crystal & symmetry & method & result \\
\hline
FeIrNiAl & Pmmm & DFT (PBEsol) & bulk modulus B$_{0}$ 216 GPa \\
PuHfCl6 & C2/m & r2SCAN+rVV10 & V$_{zz}$(Hf) 7.77 ×10²¹ V/m²; asymmetry parameter η of the Hf EFG tensor 0.02; abs(C$_{Q}$) for Hf 633 MHz; frequency of the uppermost Hf NQR line 136 MHz \\
KTlCaCl4 & I4mm & r2SCAN+rVV10 & ΔE$_{hull}$ 65 meV per atom; cohesive energy 3.70 eV per atom; crystal density 3.24 g/cm3; DFT+SOC formation energy -2.136 eV per atom \\
Cs3PuSb2Te6 & C2/m & r2SCAN+rVV10 & ΔE$_{hull}$ 19 meV per atom; cohesive energy 3.12 eV per atom; crystal density 5.76 g/cm3; DFT+SOC formation energy -0.883 eV per atom \\